Computed values

* TaSi5Mo2Ru4 in I4/mmm: rMS-RPBEl cell volume per atom 13.5 Å³/atom
* IrSbS in Pbca, Cl on S's site, in the growth that favours it most: r2SCAN with HSE06 band edges (remark: further charges may be stable) E_form at the VBM (q = +1) 0.09 eV, E_form at the VBM (q = 0) 2.01 eV
* ScHfIn4 in F-43m: AM05 reflectance at 589 nm 65.32 %, real part of the complex refractive index at 589 nm 3.598, extinction coefficient at 589 nm 4.512, real part of the complex refractive index at 193 nm 0.562, extinction coefficient at 193 nm 2.393
* VTaO4 in I-4m2: PBEsol+DMFT maximum PM-phase persistent d-shell moment 1.946 μ_B, largest instantaneous d-shell magnetic moment 2.157 μ_B
* ordered LiBa0.5Sr0.5Sb(11-20) surface in P-3m1, thickness t = 9.7 Å: LDA conduction band minimum below the vacuum level 2.65 eV
* cubic Laves phase LaAl2 in Fd-3m: r2SCAN dimensionless electron–phonon coupling (EPC) strength λ 0.63, proportion of the total e-ph coupling strength λ carried by the three lowest-lying branches 29 %, superconducting Tc 3.1 K, anisotropic superconducting transition temperature 3.2 K, superconducting transition temperature from the McMillan formula 3.5 K, Allen-Dynes superconducting critical temperature 3.6 K [experiment: superconducting temperature = 3.2 K]
* rhombohedral chromic chloride in R-3: r2SCAN+U+rVV10 elastic constant C15 -1.8 GPa
* BaTiSi3O9 in P-6c2: r2SCAN static εr 10.5
* YScInGa in F-43m: r2SCAN reflectance dip wavelength 450 nm, dip reflectance 57 %
* Er4ZnIn3 in P4/mmm: r2SCAN+rVV10 B0 70 GPa
* cryolite-type sodium hexafluoroscandate, interstitial F, growth conditions most conducive to defect formation: r2SCAN with HSE06 band edges E_form at the VBM (q = +1) 0.38 eV, E_form at the VBM (q = 0) 1.55 eV, E_form at the VBM (q = -1) 4.12 eV
* Lu3Y5O12 in P1: r2SCAN frequency of the most intense Raman mode 379 cm-1, area % of the strongest Raman peak 21, differential Raman cross section per unit volume of the strongest line 38 ×10⁻⁹ per cm per sr, Raman scattering efficiency dS/dΩ summed over all modes 180 ×10⁻⁹ per cm per sr, directionally averaged high-frequency permittivity 3.79
* dihafnium sulfide in P63/mmc: PBEsol min. optical phonon freq. at Γ (imag. as negative) 75.16 cm-1
* Sc5Sb4Te(100) surface in I4/m, a half-occupied layer of ScTe termination above ScSb: r2SCAN+rVV10 work function Φ 3.77 eV
* V2Cu3 in I4/mmm: MACE-MPA-0 (machine-learned potential) c11 222.7 GPa, c12 61.05 GPa, c13 109.3 GPa, c33 167.4 GPa, c44 96.15 GPa
* rock-salt calcium monosulfide, O-on-S substitution, growth conditions most conducive to defect formation: r2SCAN with HSE06 band edges E_form at the VBM (q = +2) 1.40 eV, E_form at the VBM (q = 0) 1.14 eV
* LiTi2(AsO4)3 in R-3c: r2SCAN effective hole mass parallel to the ab plane 1.7 m0, hole effective mass along the c axis 6.6 m0
* tetragonal MoO2(101)/RuP2(010) junction: r2SCAN+rVV10 (remark: this method failed a lab check: work of separation) W_sep 2.23 J/m2
* Mo4InGeC2(11-20) surface in P-6m2, thickness t = 7.8 Å: HISS work function Φ 4.17 eV
* CsReBr4 in Pbca: r2SCAN+rVV10 calculated energy band gap 1.50 eV
* Na2RhF8 in C2/m: r2SCAN E_form -1.97 eV per atom
* K2CdBe2S4 in C2/m: r2SCAN EFG tensor eigenvalue Vzz for K -1.21 ×10²¹ V/m², K quadrupolar asymmetry parameter ηQ 0.57, K quadrupolar coupling magnitude 1.77 MHz, K NQR frequency ν_NQR (highest line) 0.930 MHz, EFG tensor eigenvalue Vzz for Cd 18.8 ×10²¹ V/m², Cd quadrupolar asymmetry parameter ηQ 0.05
* TaMoAs2 in Imm2, under biaxial strain of -2% in the (100) plane: r2SCAN calculated energy band gap 0.00 eV
* MgFe2Al10 in Cmcm: r2SCAN Fe 3d PDOS per atom integrated over occupied states 7.1, centre of gravity of the occupied Fe 3d states with respect to the Fermi energy -1.83 eV, Al 3p PDOS per atom integrated over occupied states 2.3, centre of gravity of the occupied Al 3p states with respect to the Fermi energy -4.11 eV
* H as an interstitial at the interface of SiO2 on 4H-SiC(0001), 1.74×10¹⁴ per cm²: HSE06 (remark: energies inside the oxide are probably several eV too high; an idealized interface; this method failed its lab check) site energy of the impurity at an interstitial position inside 4H-SiC, measured from the main interface site 1.00 eV, interstitial site energy at the interface, referenced to the main interface site 0.00 eV, ΔE (interstitial in SiO2 interior minus main interface site) 0.28 eV
* LaYFe2Si2 in P4/nmm: r2SCAN cell volume per atom 19.4 Å³/atom
* La2NiGe2 in C2/m: r2SCAN La 5d PDOS per atom integrated over occupied states 2.1, centre of gravity of the occupied La 5d states with respect to the Fermi energy -2.25 eV, La 4f PDOS per atom integrated over occupied states 0.2, centre of gravity of the occupied La 4f states with respect to the Fermi energy -1.53 eV, Ni 3d PDOS per atom integrated over occupied states 8.9, centre of gravity of the occupied Ni 3d states with respect to the Fermi energy -1.83 eV
* ordered Hf0.5Zr0.5RuP in P-4m2: WC N(E) within ~0.2 eV of EF 1.170 states/eV per atom
* NiRuGaAl in F-43m: r2SCAN cell volume per atom 12.6 Å³/atom
* Ba2TeCl2 in P-3m1: r2SCAN+rVV10 density of states effective mass for electrons 1.4 m0, effective conduction band density of states (300 K) 4.3e+19 per cm³, energy offset of the second conduction band from the first 1.26 eV, effective mass (holes) 2.2 m0, hole DOS effective mass 5.9 m0, effective density of states in the valence band at 300 K 3.6e+20 per cm³
* ordered SrSe0.25S0.75(201) surface in C2/m, a half-occupied layer of Se termination above Sr, from the bulk band edges: r2SCAN+rVV10 surface ionization energy 5.26 eV
* Pd12AgB4 in Im-3: r2SCAN cell volume per atom 13.8 Å³/atom